First-principles data

1. Ga3BiSe6 in Pm: HSE06+D3(BJ) volume of the unit cell 243.9 Å³, number of atoms in the cell 10
2. AlV2C MAX phase in P63/mmc: r2SCAN volume of the unit cell (8 atoms) 94.56 Å³
3. Pd3Au2Ag in Amm2: EAM (force field) volume of the unit cell (Z = 2) 190.0 Å³
4. CuLaSe2 in P21/c: r2SCAN volume of the unit cell 373.9 Å³, number of formula units Z 4, volume per atom 23.37 Å³
5. Sn2LiAs2 in R-3m: vdW-DF-cx volume of the unit cell (hexagonal axes, 15 atoms) 346.4 Å³, volume per atom 23.09 Å³
6. CaLu3Pd4 in Im-3m: PBEsol volume of the unit cell (Z = 2) 314.7 Å³, volume per atom 19.67 Å³
7. Zr2S in P63/mmc: AM05 volume of the unit cell 118.5 Å³, number of formula units Z 2, volume per atom 19.75 Å³
8. ScNb4C4H in I4/m: r2SCAN volume of the unit cell 229.2 Å³, number of atoms in the cell 20, volume per atom 11.46 Å³
9. Fe2RhOsLa4Si8 in Cm: r2SCAN volume of the unit cell 595.3 Å³, number of formula units Z 2
10. NiB in Pnma: SevenNet-0 (machine-learned potential) volume of the unit cell 64.45 Å³, number of formula units Z 4
11. Ti2PdPtCu2In2 in P-4m2: r2SCAN volume of the unit cell 126.2 Å³, number of atoms in the cell 8
12. GaAl3O4 in P1: r2SCAN volume of the unit cell 118.3 Å³, number of formula units Z 1, volume per atom 14.79 Å³
13. tetragonal SnSrO3: SevenNet-0 (machine-learned potential) volume of the unit cell 275.2 Å³, number of atoms in the cell 20
14. IrEuGe2 in R-3m: r2SCAN volume of the unit cell (hexagonal axes, 12 atoms) 238.9 Å³
15. MgBe10C4N2 in R-3m: r2SCAN volume of the unit cell (hexagonal axes, 51 atoms) 356.5 Å³
16. AuAgTi6 in Pm-3: SG4 volume of the unit cell (8 atoms) 129.4 Å³